Computed values

Formula  Space group  Theory  Remark  Result
CaCo<sub>2</sub>O<sub>4</sub>  Pmmn  DFT-PBE  -  conventional cell volume 306.9 Å³; number of atoms in the cell 28
CdMgS<sub>2</sub>  P3m1  PET-MAD-S 1.6 (machine-learned potential)  -  unit cell volume 96.03 Å³; number of atoms in the cell 4
BaP<sub>2</sub>Ti  Pnma  DFT-r2SCAN  -  cell volume (Z = 4) 385.0 Å³
Cs2PdH2  I4/mmm  DFT-r2SCAN  -  unit cell volume (Z = 2) 270.2 Å³
antifluorite beryllium carbide  -  vdW-DF3-opt2  -  unit cell volume (12 atoms) 80.40 Å³; volume per atom 6.700 Å³
t-zirconia  -  DFT-PBE  -  cell volume (6 atoms) 69.30 Å³
CrMn  Pm-3m  DFT-PBE  -  volume of the unit cell (2 atoms) 22.38 Å³; volume per atom 11.19 Å³
HgKP  P6<sub>3</sub>/mmc  DFT-PBE  -  volume of the conventional unit cell (6 atoms) 173.4 Å³
Be<sub>3</sub>Cu<sub>5</sub>S<sub>6</sub>Se<sub>2</sub>  P3m1  DFT (LDA)  -  volume of the conventional unit cell 256.9 Å³; number of formula units Z 1
BCuS<sub>2</sub>  P-4m2  DFT-r2SCAN  -  unit cell volume 56.44 Å³; number of formula units Z 1
CaIn<sub>3</sub>P<sub>3</sub>  P3m1  DFT-r2SCAN  -  cell volume V (Z = 1) 175.9 Å³
CdMg<sub>2</sub>Sc  I4/mmm  DFT-PBEsol  -  unit-cell volume (Z = 4) 341.7 Å³
CoFe<sub>3</sub>LuSc  P2<sub>1</sub>3  DFT-r2SCAN  -  unit cell volume 358.8 Å³; number of formula units Z 4
Sc5Ga2N7  C2/m  DFT-PBE  -  cell volume V (Z = 2) 310.4 Å³
FePTi  Pnma  DFT-PBE  -  unit cell volume 147.2 Å³; number of formula units Z 4
AlCu<sub>2</sub>O<sub>4</sub>Sc  P-3m1  DFT (LDA)  -  unit cell volume 87.54 Å³; number of atoms in the cell 8
S<sub>4</sub>Sc<sub>4</sub>SeTe  C2/m  r²SCAN+D3(BJ)  -  unit cell volume 468.6 Å³; number of atoms in the cell 20; volume per atom 23.43 Å³
V2AlB6  P6/mmm  DFT-r2SCAN  -  cell volume (9 atoms) 72.09 Å³
BrCl<sub>3</sub>Cs<sub>2</sub>I<sub>2</sub>Sn  Fmm2  DFT (LDA)  -  conventional cell volume (Z = 4) 1194 Å³
AlGePt  F-43m  OFR2  -  cell volume V (12 atoms) 206.5 Å³; volume per atom 17.21 Å³
Cu2SnSb2  R-3m  DFT-r2SCAN  -  volume of the conventional unit cell (hexagonal axes, Z = 3) 317.2 Å³; volume per atom 21.14 Å³
Fe3Al2Ga  P-3m1  DFT-PBEsol  -  conventional cell volume 69.32 Å³; number of atoms in the cell 6
osmium tetroxide  C2/c  DFT-PBE  -  conventional cell volume (Z = 4) 437.0 Å³; volume per atom 21.85 Å³
AlAs<sub>2</sub>In<sub>5</sub>P<sub>4</sub>  P3m1  DFT-r2SCAN  -  unit cell volume 308.4 Å³; number of formula units Z 1
CaNiC2  Amm2  DFT-r2SCAN  -  unit-cell volume (8 atoms) 99.60 Å³
orthorhombic perovskite yttrium cobaltite  -  DFT-r2SCAN  -  cell volume (20 atoms) 204.4 Å³
BaO<sub>9</sub>Sr<sub>2</sub>Ti<sub>3</sub>  P4/mmm  DFT-PBEsol  -  cell volume 180.4 Å³; number of atoms in the cell 15; volume per atom 12.03 Å³
HfPtSn  F-43m  HSEsol  -  cell volume V (12 atoms) 248.9 Å³
La<sub>3</sub>Pb<sub>7</sub>  Cmmm  DFT-PBEsol  -  unit cell volume (Z = 2) 590.3 Å³
PtAgCuAl  Pmmm  EAM (force field)  doubtful: it relaxed to a cell whose proportions differ from the given one's by over 8%  unit-cell volume (4 atoms) 58.48 Å³; volume per atom 14.62 Å³
CdHgSTe  P3m1  r²SCAN+rVV10  -  volume of the conventional unit cell 120.4 Å³; number of atoms in the cell 4; volume per atom 30.09 Å³
Cs4BiNbBr4Cl8  C2/m  MACE-MPA-0 (machine-learned potential)  -  cell volume V (36 atoms) 1462 Å³; volume per atom 40.62 Å³